Computed values

Within DFT-r2SCAN, hexagonal Ta₆CoAl₂ intermetallic (space group P-62m) is found to have a free-carrier plasma energy without interband screening of 3.83 eV, a smallest principal value of unscreened ħω_p of 2.00 eV, a first (lowest) plasmon energy of 20.20 eV, a solar-weighted absorptance of an optically thick sample of 42 %, a visible light transmittance of a 10 nm film of 19 % and a width of the photon-energy range with hyperbolic dispersion of 0.00 eV.
Within DFT-r2SCAN, tetragonal Zr₂Cu₂Si₂AsP (space group P4mm) is found to have a free-carrier plasma energy without interband screening of 3.26 eV, a smallest principal value of unscreened ħω_p of 2.13 eV, a first (lowest) plasmon energy of 18.56 eV, a solar-weighted absorptance of an optically thick sample of 49 %, a visible light transmittance of a 10 nm film of 24 % and a width of the photon-energy range with hyperbolic dispersion of 0.00 eV.
monoclinic La₂Ir₂Zn intermetallic (space group C2/c) was studied in DFT-r2SCAN, where its free-carrier plasma energy without interband screening equals 2.26 eV, its smallest principal value of unscreened ħω_p equals 2.05 eV, its first (lowest) plasmon energy equals 12.08 eV, its solar-weighted absorptance of an optically thick sample equals 46 %, its visible light transmittance of a 10 nm film equals 25 % and its width of the photon-energy range with hyperbolic dispersion equals 0.00 eV.
trigonal Y₂Pt₄GaAl intermetallic (space group P-3m1) was studied in DFT-r2SCAN, where its free-carrier plasma energy without interband screening equals 4.90 eV, its smallest principal value of unscreened ħω_p equals 4.11 eV, its first (lowest) plasmon energy equals 13.61 eV, its plasmonic FOM (−Re ε/Im ε) at 633 nm equals 0.43, its solar-weighted absorptance of an optically thick sample equals 39 % and its visible light transmittance of a 10 nm film equals 38 %.
Within DFT-r2SCAN, ZrPtZn2 (space group Cmcm) is found to have a free-carrier plasma energy without interband screening of 4.06 eV, a smallest principal value of unscreened ħω_p of 3.73 eV, a first (lowest) plasmon energy of 14.86 eV, a plasmonic FOM (−Re ε/Im ε) at 633 nm of 0.08, a solar-weighted absorptance of an optically thick sample of 39 % and a visible light transmittance of a 10 nm film of 23 %.
cubic barium platinum phosphide BaPt₃P₃ (space group Pm-3n) was studied in DFT-r2SCAN, where its free-carrier plasma energy without interband screening equals 4.54 eV, its first (lowest) plasmon energy equals 13.89 eV, its plasmonic FOM (−Re ε/Im ε) at 633 nm equals 0.19, its solar-weighted absorptance of an optically thick sample equals 38 %, its visible light transmittance of a 10 nm film equals 25 % and its mean imaginary dielectric constant ε₂ due to interband transitions at wavelengths of 800 to 2500 nm equals 23.
MnAu5 (space group P4/mmm) was studied in DFT-r2SCAN, where its free-carrier plasma energy without interband screening equals 7.34 eV, its plasmonic FOM (−Re ε/Im ε) at 633 nm equals 1.9, its solar-weighted absorptance of an optically thick sample equals 25 %, its visible light transmittance of a 10 nm film equals 48 %, its width of the photon-energy range with hyperbolic dispersion equals 0.00 eV and its mean imaginary dielectric constant ε₂ due to interband transitions at wavelengths of 800 to 2500 nm equals 26.
Mg4PdGa3 (space group Pmm2) was studied in DFT-r2SCAN, where its free-carrier plasma energy without interband screening equals 5.98 eV, its smallest principal value of unscreened ħω_p equals 3.63 eV, its first (lowest) plasmon energy equals 12.92 eV, its plasmonic FOM (−Re ε/Im ε) at 633 nm equals 0.54, its solar-weighted absorptance of an optically thick sample equals 26 % and its visible light transmittance of a 10 nm film equals 16 %.
orthorhombic NiSn₂ intermetallic (space group Cmce) was studied in DFT-r2SCAN, where its free-carrier plasma energy without interband screening equals 5.03 eV, its smallest principal value of unscreened ħω_p equals 3.94 eV, its first (lowest) plasmon energy equals 14.45 eV, its solar-weighted absorptance of an optically thick sample equals 38 %, its visible light transmittance of a 10 nm film equals 14 % and its width of the photon-energy range with hyperbolic dispersion equals 0.00 eV.
Within DFT-r2SCAN, tetragonal TiMoAl₂ intermetallic (space group P4/mmm) is found to have a free-carrier plasma energy without interband screening of 4.88 eV, a smallest principal value of unscreened ħω_p of 4.49 eV, a first (lowest) plasmon energy of 17.35 eV, a plasmonic FOM (−Re ε/Im ε) at 633 nm of 0.12, a solar-weighted absorptance of an optically thick sample of 38 % and a visible light transmittance of a 10 nm film of 22 %.
hexagonal lanthanum palladium germanide LaPd₆Ge₄ (space group P-6m2) was studied in DFT-r2SCAN, where its free-carrier plasma energy without interband screening equals 3.42 eV, its smallest principal value of unscreened ħω_p equals 3.15 eV, its first (lowest) plasmon energy equals 14.95 eV, its solar-weighted absorptance of an optically thick sample equals 43 %, its visible light transmittance of a 10 nm film equals 27 % and its width of the photon-energy range with hyperbolic dispersion equals 0.00 eV.
Within DFT-r2SCAN, cubic manganese iron cobalt silicide MnFeCoSi (space group F-43m) is found to have a free-carrier plasma energy without interband screening of 1.54 eV, a first (lowest) plasmon energy of 21.64 eV, a solar-weighted absorptance of an optically thick sample of 49 %, a visible light transmittance of a 10 nm film of 25 % and a mean imaginary dielectric constant ε₂ due to interband transitions at wavelengths of 800 to 2500 nm of 30.
Within DFT-r2SCAN, tetragonal Pd₂CuGa intermetallic (space group I4/mmm) is found to have a free-carrier plasma energy without interband screening of 7.14 eV, a smallest principal value of unscreened ħω_p of 6.20 eV, a plasmonic FOM (−Re ε/Im ε) at 633 nm of 0.39, a solar-weighted absorptance of an optically thick sample of 34 %, a visible light transmittance of a 10 nm film of 32 % and a width of the photon-energy range with hyperbolic dispersion of 0.00 eV.
Within DFT-r2SCAN, tetragonal TaPt₆Cu intermetallic (space group P4/mmm) is found to have a free-carrier plasma energy without interband screening of 4.46 eV, a smallest principal value of unscreened ħω_p of 4.05 eV, a solar-weighted absorptance of an optically thick sample of 37 %, a visible light transmittance of a 10 nm film of 9 %, a width of the photon-energy range with hyperbolic dispersion of 0.00 eV and a mean imaginary dielectric constant ε₂ due to interband transitions at wavelengths of 800 to 2500 nm of 40.
cubic YScInGa intermetallic (space group F-43m) was studied in DFT-r2SCAN, where its free-carrier plasma energy without interband screening equals 3.86 eV, its first (lowest) plasmon energy equals 13.29 eV, its plasmonic FOM (−Re ε/Im ε) at 633 nm equals 0.04, its solar-weighted absorptance of an optically thick sample equals 41 %, its visible light transmittance of a 10 nm film equals 18 % and its mean imaginary dielectric constant ε₂ due to interband transitions at wavelengths of 800 to 2500 nm equals 31.
Within DFT-r2SCAN, orthorhombic Sr₅LaAg₆ intermetallic (space group Immm) is found to have a free-carrier plasma energy without interband screening of 4.02 eV, a smallest principal value of unscreened ħω_p of 3.56 eV, a first (lowest) plasmon energy of 10.12 eV, a plasmonic FOM (−Re ε/Im ε) at 633 nm of 0.25, a solar-weighted absorptance of an optically thick sample of 40 % and a visible light transmittance of a 10 nm film of 49 %.
Within r2SCAN+rVV10, B1 ThSb is found to have a free-carrier plasma energy without interband screening of 4.90 eV, a first (lowest) plasmon energy of 11.12 eV, a solar-weighted absorptance of an optically thick sample of 56 %, a visible light transmittance of a 10 nm film of 51 % and a mean imaginary dielectric constant ε₂ due to interband transitions at wavelengths of 800 to 2500 nm of 4.1.
Pd3Ag4Au4 (space group Amm2) was studied in DFT-r2SCAN, where its free-carrier plasma energy without interband screening equals 5.24 eV, its smallest principal value of unscreened ħω_p equals 4.54 eV, its plasmonic FOM (−Re ε/Im ε) at 633 nm equals 0.41, its solar-weighted absorptance of an optically thick sample equals 35 %, its visible light transmittance of a 10 nm film equals 32 % and its width of the photon-energy range with hyperbolic dispersion equals 0.00 eV.
tetragonal V₅W₁₁ intermetallic (space group P4/mmm) was studied in DFT-r2SCAN, where its free-carrier plasma energy without interband screening equals 6.65 eV, its first (lowest) plasmon energy equals 15.76 eV, its plasmonic FOM (−Re ε/Im ε) at 633 nm equals 0.05, its solar-weighted absorptance of an optically thick sample equals 37 %, its visible light transmittance of a 10 nm film equals 19 % and its width of the photon-energy range with hyperbolic dispersion equals 0.00 eV.
Within DFT-r2SCAN, orthorhombic DyZn₂ intermetallic (space group Imma) is found to have a free-carrier plasma energy without interband screening of 4.23 eV, a smallest principal value of unscreened ħω_p of 3.85 eV, a first (lowest) plasmon energy of 13.37 eV, a plasmonic FOM (−Re ε/Im ε) at 633 nm of 0.50, a solar-weighted absorptance of an optically thick sample of 39 % and a visible light transmittance of a 10 nm film of 38 %.
Within DFT-r2SCAN, orthorhombic zirconium palladium carbide Zr₂PdC (space group Cmcm) is found to have a free-carrier plasma energy without interband screening of 2.85 eV, a smallest principal value of unscreened ħω_p of 2.10 eV, a first (lowest) plasmon energy of 14.42 eV, a solar-weighted absorptance of an optically thick sample of 47 %, a visible light transmittance of a 10 nm film of 29 % and a width of the photon-energy range with hyperbolic dispersion of 0.00 eV.
Within DFT-r2SCAN, ScC (space group Pnma) is found to have a free-carrier plasma energy without interband screening of 1.95 eV, a smallest principal value of unscreened ħω_p of 1.48 eV, a first (lowest) plasmon energy of 10.10 eV, a solar-weighted absorptance of an optically thick sample of 65 %, a visible light transmittance of a 10 nm film of 52 % and a width of the photon-energy range with hyperbolic dispersion of 0.00 eV.
tetragonal La₂AgGa₇ intermetallic (space group P4mm) was studied in DFT-r2SCAN, where its free-carrier plasma energy without interband screening equals 3.39 eV, its smallest principal value of unscreened ħω_p equals 2.20 eV, its first (lowest) plasmon energy equals 13.23 eV, its plasmonic FOM (−Re ε/Im ε) at 633 nm equals 0.19, its solar-weighted absorptance of an optically thick sample equals 35 % and its visible light transmittance of a 10 nm film equals 17 %.
tetragonal Mg₄IrPd₃ intermetallic (space group P4/mmm) was studied in DFT-r2SCAN, where its free-carrier plasma energy without interband screening equals 5.43 eV, its smallest principal value of unscreened ħω_p equals 5.17 eV, its first (lowest) plasmon energy equals 15.10 eV, its plasmonic FOM (−Re ε/Im ε) at 633 nm equals 0.87, its solar-weighted absorptance of an optically thick sample equals 31 % and its visible light transmittance of a 10 nm film equals 35 %.
Within DFT-r2SCAN, HfZrCu6 (space group R-3) is found to have a free-carrier plasma energy without interband screening of 3.84 eV, a smallest principal value of unscreened ħω_p of 3.59 eV, a first (lowest) plasmon energy of 14.02 eV, a solar-weighted absorptance of an optically thick sample of 46 %, a visible light transmittance of a 10 nm film of 21 % and a width of the photon-energy range with hyperbolic dispersion of 0.00 eV.
Within DFT-r2SCAN, ScRh2Zn (space group P4/mmm) is found to have a free-carrier plasma energy without interband screening of 5.04 eV, a smallest principal value of unscreened ħω_p of 4.47 eV, a first (lowest) plasmon energy of 12.92 eV, a solar-weighted absorptance of an optically thick sample of 45 %, a visible light transmittance of a 10 nm film of 25 % and a width of the photon-energy range with hyperbolic dispersion of 0.00 eV.
Sc3MgIn4 (space group I4/mmm) was studied in DFT-r2SCAN, where its free-carrier plasma energy without interband screening equals 4.06 eV, its smallest principal value of unscreened ħω_p equals 3.60 eV, its first (lowest) plasmon energy equals 12.57 eV, its solar-weighted absorptance of an optically thick sample equals 44 %, its visible light transmittance of a 10 nm film equals 23 % and its width of the photon-energy range with hyperbolic dispersion equals 0.00 eV.
Within DFT-r2SCAN, tetragonal NiAu₂Zn₄ intermetallic (space group I4/mmm) is found to have a free-carrier plasma energy without interband screening of 7.53 eV, a smallest principal value of unscreened ħω_p of 7.29 eV, a plasmonic FOM (−Re ε/Im ε) at 633 nm of 1.2, a solar-weighted absorptance of an optically thick sample of 24 %, a visible light transmittance of a 10 nm film of 36 % and a width of the photon-energy range with hyperbolic dispersion of 0.00 eV.
Within DFT-r2SCAN, hexagonal Nb₄ZnC₂As (space group P-6m2) is found to have a free-carrier plasma energy without interband screening of 3.17 eV, a first (lowest) plasmon energy of 20.85 eV, a solar-weighted absorptance of an optically thick sample of 45 %, a visible light transmittance of a 10 nm film of 23 %, a width of the photon-energy range with hyperbolic dispersion of 0.00 eV and a mean imaginary dielectric constant ε₂ due to interband transitions at wavelengths of 800 to 2500 nm of 39.
Within DFT-r2SCAN, Sc2RuCu (space group Fm-3m) is found to have a free-carrier plasma energy without interband screening of 5.40 eV, a first (lowest) plasmon energy of 12.95 eV, a plasmonic FOM (−Re ε/Im ε) at 633 nm of 0.11, a solar-weighted absorptance of an optically thick sample of 41 %, a visible light transmittance of a 10 nm film of 33 % and a mean imaginary dielectric constant ε₂ due to interband transitions at wavelengths of 800 to 2500 nm of 31.
tetragonal La₂Ni₄InSn₃ intermetallic (space group P-4m2) was studied in DFT-r2SCAN, where its free-carrier plasma energy without interband screening equals 4.10 eV, its smallest principal value of unscreened ħω_p equals 3.40 eV, its first (lowest) plasmon energy equals 13.08 eV, its plasmonic FOM (−Re ε/Im ε) at 633 nm equals 0.13, its solar-weighted absorptance of an optically thick sample equals 44 % and its visible light transmittance of a 10 nm film equals 38 %.
Y2NiAuAl4 (space group Amm2) was studied in DFT-r2SCAN, where its free-carrier plasma energy without interband screening equals 3.56 eV, its smallest principal value of unscreened ħω_p equals 2.59 eV, its first (lowest) plasmon energy equals 14.70 eV, its plasmonic FOM (−Re ε/Im ε) at 633 nm equals 0.03, its solar-weighted absorptance of an optically thick sample equals 45 % and its visible light transmittance of a 10 nm film equals 21 %.